Simulation summary

Formula; Symmetry; System; Functional; Remark; Result
non-crystalline Ti₀.₇₂Al₀.₂₂Zr₀.₀₆O₁.₈₉; -; -; r2SCAN; a learned potential made the glass; static relative permittivity 25.114
BaTl₂Se₄; Cccm; -; PBEsol; -; cell volume per atom 31.4 A^3/atom
SrCa₂Bi₂; P3̄m1; -; r²SCAN+rVV10; -; "B/G 1.80; longitudinal speed of sound 3.24 km s⁻¹; transverse elastic wave velocity vt 1.83 km s⁻¹; Debye velocity 2.03 km s⁻¹; Debye temperature TD 181 K; lower limit of lattice thermal conductivity 0.34 W/m-K"
Ba(BrO₃)₂; Fdd2; -; r2SCAN; -; "mean Ba on-site force constant 87 N/m; mean Br on-site force constant 655 N/m; mean O on-site force constant 221 N/m"
half-Heusler MgAuSn; F-43m; -; Eliashberg theory (on r²SCAN's linear response, with PBEsol's spin-orbit correction); -; "r2SCAN electronic specific heat coefficient γ, including any spin-orbit correction 3.13 mJ/(mol K²); r2SCAN superconducting critical temperature from the anisotropic Eliashberg equations with any spin–orbit coupling (SOC) correction applied 0.0 K; r2SCAN e-ph coupling parameter λ (incl. SOC correction, if any) 0.32; r2SCAN superconducting transition temperature from isotropic Eliashberg theory including any spin-orbit correction 0.0 K; λ × mean-squared phonon energy 85.8 meV²; logarithmic average phonon frequency ω_log in r2SCAN, including any spin-orbit correction 12.3 meV"
Ti₂CrMn₅B₂; P4/mbm; -; r2SCAN; -; "elastic constant C11 291 GPa; elastic constant C12 62.8 GPa; elastic constant C13 82.7 GPa; elastic constant C33 195 GPa; elastic constant C44 139 GPa; elastic constant C66 136 GPa"
ThCr₂Si₂; I4/mmm; -; r2SCAN; -; "free-carrier plasma energy without interband screening 2.30 eV; smallest principal Drude plasma energy ħω_p 2.13 eV; lowest plasmon excitation energy 16.48 eV; absorptance averaged over the solar spectrum in the opaque limit 51 %; T_vis of a 10 nm film 20 %; energy width ΔE of the hyperbolic window 0.00 eV"
SrPdAl₁₁; C2/m; -; r2SCAN; -; "free-carrier plasma energy without interband screening 6.17 eV; smallest principal Drude plasma energy ħω_p 4.86 eV; lowest plasmon excitation energy 14.84 eV; LSPR quality factor −ε′/ε″ (λ = 633 nm) 0.85; absorptance averaged over the solar spectrum in the opaque limit 21 %; T_vis of a 10 nm film 12 %"
LaRhNiSi2; P4/nmm; -; MACE-MPA-0 (machine-learned potential); -; "C44 70.38 GPa; Poisson's ratio νH in the Hill approximation 0.276; aggregate compressional wave velocity VP 5.112 km s⁻¹; transverse sound velocity vt of the polycrystalline aggregate 2.844 km s⁻¹; Debye temperature (elastic) 367.5 K"
BaCuO₂; Cmcm; at 300 K; r2SCAN; -; "phonon thermal conductivity (κph) 3.7 W/m-K; isotopically pure lattice thermal conductivity 3.8 W/m-K; κ_lat (grain size 100 nm) 3.1 W/m-K; phonon thermal diffusivity 1.7 mm²/s; volumetric specific heat at constant volume 2.21 MJ/(m³ K); heat-capacity-weighted anharmonic linewidth (% of frequency) 2.9"
Rb₂ZnTe₂; Ibam; -; r²SCAN+rVV10; -; "electron effective mass me* along the c direction 0.84 m₀; electron mass parallel to the b-axis 0.98 m₀; electron effective mass along [100] 1.3 m₀"
YNiGaGe₂; Cmmm; -; r2SCAN; -; "Y 4d PDOS at EF (states/eV/Y atom) 0.59; Ni 3d PDOS at EF (states/eV/Ni atom) 0.46; Ga 4s PDOS at EF (states/eV/Ga atom) 0.036; Ga 4p PDOS at EF (states/eV/Ga atom) 0.30; Ge 4s PDOS at EF (states/eV/Ge atom) 0.024; Ge 4p PDOS at EF (states/eV/Ge atom) 0.24"
Hg2Mg2S3Se; Pmm2; on the lattice of Cd2Mg2S3Se; evGW0@r²SCAN; -; calculated minimum direct energy gap 2.062 eV
Zr2Ni2Zn3; C2/m; -; r2SCAN; -; bulk elastic modulus 136 GPa
Y₂ScRh₄Ge₃; P4̄m2; -; r2SCAN; -; "average Bader charge of Y 1.77 e; average Bader charge of Sc 1.49 e; average Bader charge of Rh -1.08 e; average Bader charge of Ge -0.24 e"
Sc₆GeTe₃Se₂; C2/m; -; r2SCAN; -; "ε2^inter(0.5 eV) 23; ε2^inter(0.75 eV) 6.2; ε2^inter(1 eV) 6.5; ε2^inter(1.25 eV) 12; ε2^inter(1.5 eV) 9.1; ε2^inter(2 eV) 7.4"